FeCu8 [I4/mmm] by r2SCAN+rVV10 (remark: not the ground state) → total magnetic moment 3.10 μB per formula unit
BaCaMgTe₃ [R3m] by DFT (r2SCAN) → total magnetic moment 0.00 μB per formula unit
IrIn₃ [I4̄] by DFT (r2SCAN) → total magnetic moment 0.00 μB per formula unit
Ni4LiCu [P2/m] by r2SCAN+rVV10 (remark: another spin order may be lower) → total magnetic moment 2.39 μB per formula unit
VPt₂Se₃Te₃ [P3m1] by r2SCAN+D3(BJ) (remark: another spin order may be lower) → total magnetic moment 1.60 μB per formula unit
AcHfN2 [R-3m] by DFT (r2SCAN) → total magnetic moment 0.00 μB per formula unit
GdIn17SnSe8S9 [P3m1] by r2SCAN+rVV10 (remark: the magnetic order is undecided) → total magnetic moment 7.00 μB per formula unit
CrTeSe₄ [P2/m] by r2SCAN+rVV10 → total magnetic moment 2.17 μB per formula unit
Fe₂Pt₃Co [C2/m] by DFT (PBEsol) (remark: another spin order may be lower) → total magnetic moment 8.85 μB per formula unit
CaMnSi [P4/nmm] by r2SCAN+rVV10 → total magnetic moment 0.00 μB per formula unit
CsTi50 [I4/m] by DFT (PBEsol) → total magnetic moment 0.00 μB per formula unit
LuPt3Be2 [P6/mmm] by DFT (r2SCAN) → total magnetic moment 0.00 μB per formula unit
CaOs₂O₆ [P3̄1m] by DFT (r2SCAN) → total magnetic moment 6.00 μB per formula unit
Al₃NbO₄(PO₄)₂ [P2/c] by DFT (r2SCAN) → total magnetic moment 0.00 μB per formula unit
CsTaS₃ [P6₃mc] by r2SCAN+rVV10 → total magnetic moment 0.00 μB per formula unit
Sr2FeMoO6 [I4/m] by WC → total magnetic moment 4.00 μB per formula unit
niobium dioxyfluoride [P4/mmm] by r2SCAN+rVV10 → total magnetic moment 0.00 μB per formula unit
Ag3NbS4 [P-43m] by DFT (r2SCAN) → total magnetic moment 0.00 μB per formula unit
Ti6ON [P-31c] by DFT (r2SCAN) → total magnetic moment 0.00 μB per formula unit
NbMnNi₂ [P4/mmm] by DFT (r2SCAN) → total magnetic moment 1.87 μB per formula unit
Ca₂LaYGa₂O₈ [P2₁/m] by HSEsol → total magnetic moment 0.00 μB per formula unit
Ga4Ge3O12 [C2/m] by DFT (r2SCAN) → total magnetic moment 0.00 μB per formula unit
Ba₄Fe₂O₇ [P4/mmm] by r2SCAN+U → total magnetic moment 0.00 μB per formula unit
Li2MnCr3O8 [P63mc] by DFT (PBEsol) (remark: another spin order may be lower) → total magnetic moment 11.00 μB per formula unit
Bi₂FeO(SeO₃)₂Cl₃ [P2₁/m] by r2SCAN+U+rVV10 → total magnetic moment 0.00 μB per formula unit
NaMnSb [P4/nmm] by AM05 (remark: not the ground state) → total magnetic moment 4.00 μB per formula unit
Na2LiOs2O6 [R-3] by DFT (PBE) (remark: another spin order may be lower) → total magnetic moment 0.74 μB per formula unit
NaNpMoO₆ [P3̄1c] by DFT (r2SCAN) → total magnetic moment 2.00 μB per formula unit
MoFeCuIn [P4mm] by WC (remark: another spin order may be lower) → total magnetic moment 2.11 μB per formula unit
CoNiAl₅ [R3m] by DFT (PBEsol) → total magnetic moment 0.46 μB per formula unit
Rh₂NbSb [I4/mmm] by DFT (r2SCAN) → total magnetic moment 0.00 μB per formula unit
La₂RuAlO₆ [P4/mmm] by DFT (PBE) (remark: another spin order may be lower) → total magnetic moment 0.68 μB per formula unit